Computed values

Hf<sub>3</sub>Te<sub>4</sub> (space group C2/m, #12); r2SCAN+rVV10; volume of the conventional unit cell: 367.5 Å³; number of atoms in the cell: 14
YPd<sub>2</sub>Zn<sub>2</sub> (space group I4/mmm, #139); DFT (r2SCAN); volume of the conventional unit cell: 180.4 Å³; number of formula units Z: 2
AuFeIBr3 (space group P1); SevenNet-l3i5+D3(BJ) (machine-learned potential) (remark: doubtful: it relaxed to a cell whose proportions differ from the given one's by over 8%); volume of the conventional unit cell: 177.1 Å³; number of formula units Z: 1
gamma-Si<sub>3</sub>N<sub>4</sub> (space group Fd-3m, #227); DFT (LDA); volume of the conventional unit cell (Z = 8): 455.5 Å³
pre-perovskite PbTiO<sub>3</sub>; DFT (r2SCAN); volume of the conventional unit cell (Z = 8): 588.4 Å³; volume per atom: 14.71 Å³
CeCuCd (space group P-62m, #189); MACE-MPA-0 (machine-learned potential) (remark: doubtful: it relaxed to a cell whose proportions differ from the given one's by over 8%); volume of the conventional unit cell (Z = 3): 200.4 Å³; volume per atom: 22.27 Å³
NiB (space group I41/amd); DFT (PBE); volume of the conventional unit cell: 129.6 Å³; number of atoms in the cell: 16
MoSeBr (space group F-43m, #216); HSE06+D3; volume of the conventional unit cell: 991.7 Å³; number of atoms in the cell: 48
LaAlS<sub>2</sub> (space group Pmn2<sub>1</sub>, #31); DFT (r2SCAN); volume of the conventional unit cell: 175.0 Å³; number of atoms in the cell: 8
SnSiC<sub>2</sub> (space group P3m1, #156); DFT (PBE); volume of the conventional unit cell: 160.7 Å³; number of formula units Z: 3
BaYAgSe<sub>3</sub> (space group Cmcm, #63); DFT (PBEsol); volume of the conventional unit cell (24 atoms): 622.0 Å³; volume per atom: 25.92 Å³
Mg<sub>2</sub>SnGeS<sub>6</sub> (space group R3, #146); DFT (PBEsol); volume of the conventional unit cell (hexagonal axes): 594.0 Å³; number of atoms in the cell: 30
Ag<sub>2</sub>Ir<sub>2</sub>O<sub>7</sub> (space group Imma, #74); DFT (r2SCAN); volume of the conventional unit cell (44 atoms): 513.5 Å³; volume per atom: 11.67 Å³
MnCo<sub>7</sub> (space group Fm-3m, #225); MEAM (force field); volume of the conventional unit cell: 355.6 Å³; number of atoms in the cell: 32
GaAl<sub>4</sub>N<sub>5</sub> (space group R3m, #160); DFT (r2SCAN); volume of the conventional unit cell (hexagonal axes): 318.6 Å³; number of formula units Z: 3
TaN (space group I4<sub>1</sub>md, #109); DFT (PBEsol); volume of the conventional unit cell (Z = 4): 85.25 Å³; volume per atom: 10.66 Å³
C26H26O2N10S14 (space group P-1); r2SCAN+D4; volume of the conventional unit cell: 960.2 Å³; number of atoms in the cell: 78
In<sub>4</sub>P<sub>3</sub>N (space group P-43m, #215); DFT (PBEsol); volume of the conventional unit cell (8 atoms): 180.6 Å³
Gd<sub>2</sub>Co<sub>2</sub>Si<sub>5</sub>Ge (space group Amm2, #38); HISS; volume of the conventional unit cell: 310.9 Å³; number of formula units Z: 2; volume per atom: 15.54 Å³
BaTiSe<sub>3</sub> (space group P4mm, #99); DFT (PBEsol); volume of the conventional unit cell: 124.8 Å³; number of formula units Z: 1
CsPbBr<sub>3</sub> (space group Amm2, #38); DFT (LDA); volume of the conventional unit cell: 743.8 Å³; number of formula units Z: 4; volume per atom: 37.19 Å³
cubic perovskite BaPbO<sub>3</sub>; PBEsol+U; volume of the conventional unit cell (Z = 1): 78.52 Å³
kagome FeGe; HSEsol; volume of the conventional unit cell: 89.57 Å³; number of formula units Z: 3
ordered LiCl<sub>0.75</sub>Br<sub>0.25</sub> (space group R-3m, #166); MACE-MPA-0 (machine-learned potential); volume of the conventional unit cell (hexagonal axes): 437.5 Å³; number of atoms in the cell: 24
Fe<sub>3</sub>Co<sub>4</sub>Ge (space group P4/mmm, #123); OFR2; volume of the conventional unit cell: 90.24 Å³; number of formula units Z: 1; volume per atom: 11.28 Å³
hexagonal SmMnO<sub>3</sub>; hybrid DFT (HSE06); volume of the conventional unit cell (Z = 6): 391.5 Å³; volume per atom: 13.05 Å³
Hf<sub>3</sub>MoN<sub>4</sub> (space group Pmn2<sub>1</sub>, #31); PET-MAD-S 1.6 (machine-learned potential); volume of the conventional unit cell (Z = 2): 181.4 Å³
HfZr<sub>2</sub>CN<sub>2</sub> (space group P3m1, #156); PET-OMAD-S (machine-learned potential); volume of the conventional unit cell: 71.74 Å³; number of atoms in the cell: 6; volume per atom: 11.96 Å³
KBaB<sub>5</sub>O<sub>9</sub> (space group P2<sub>1</sub>/c, #14); B3LYP; volume of the conventional unit cell (Z = 4): 832.6 Å³
La<sub>2</sub>IrO<sub>6</sub> (space group P2<sub>1</sub>/c, #14); DFT (PBEsol); volume of the conventional unit cell (18 atoms): 256.5 Å³
CdIn<sub>2</sub>O<sub>4</sub> (space group P-42m, #111); DFT (PBEsol); volume of the conventional unit cell: 121.8 Å³; number of formula units Z: 1
cubic BaTiO<sub>3</sub> (space group Pm-3m, #221); BLYP; volume of the conventional unit cell (Z = 1): 67.67 Å³